DFT results

AlAgCu2 [Pmmn] by r²SCAN → imaginary dielectric function ε_2 (interband only) at 0.5 eV 59, imaginary dielectric function ε_2 (interband only) at 0.75 eV 27, imaginary dielectric function ε_2 (interband only) at 1 eV 21, imaginary dielectric function ε_2 (interband only) at 1.25 eV 14, imaginary dielectric function ε_2 (interband only) at 1.5 eV 10, imaginary dielectric function ε_2 (interband only) at 2 eV 4.3
ZnPtCa [Pnma] by r²SCAN → CIE 1976 lightness 80, color coordinate a* -5, b* 3, CIELAB chroma 6
Sr2Pd3Ag [P63/mmc] by r²SCAN → N_4d(E_F) of Sr in states/(eV·Sr atom) 0.33, N_4d(E_F) of Pd in states/(eV·Pd atom) 0.19, N_4d(E_F) of Ag in states/(eV·Ag atom) 0.052
C10H11Cl2NO2 [Pc] by r2SCAN+rVV10 → 46 component of the elastic stiffness tensor in Voigt notation 1.0 GPa
HfMoTeSe3 [P-3m1] by rev-vdW-DF2 → formation energy -0.84 eV per atom
PaSrCl6 [R-3] by r2SCAN+rVV10 → energy above hull (E_hull) 40 meV atom⁻¹, atomization energy per atom 4.58 eV per atom, crystal density 3.60 g/cm3, energy of formation including the spin-orbit interaction -2.493 eV per atom
K2CdZr(C2O4)4·8H2O [I-4] by r2SCAN+rVV10 → volume 10.5 Å3/atom
ordered Ba0.2Ca0.8Se [C2/m] by r2SCAN+rVV10 → DOS effective mass m_d* of the conduction band 0.74 mₑ, N_c at 300 K 1.6e+19 per cm³, energy distance from the lowest conduction band to the next 1.11 eV, hole eff. mass 0.80 mₑ, density of states effective mass of holes 1.2 mₑ, N_v at 300 K 3.5e+19 per cm³
InHf4Sc [Cmmm] by r²SCAN → modulus of the indium nuclear quadrupole coupling e²Qq/h 62.7 MHz, frequency of the uppermost In NQR line 10.3 MHz
monoclinic HfO2 [P21/c], Nb on Hf's site next to a vacancy of O by HSE06 → pairing energy (energy released on pairing) for Fermi level at the host's own trapped hole's level -0.35 eV, pairing energy (energy released on pairing) for Fermi level in the middle of the gap -0.35 eV, pairing energy (energy released on pairing) for Fermi level at the conduction band minimum 0.60 eV, pairing energy (energy released on pairing) for neutral pair from neutral constituents 0.62 eV
In2IrO6 [P4_2/mnm] by HSE06 → maximum spin magnetic moment on a single atom 0.500 μB
Cu3Au-type Ir3Nb, +0.75% biaxial strain in the (001) plane by r²SCAN → frequency of the lowest Γ-point optical mode (negative values denote imaginary frequencies) 129.8 cm-1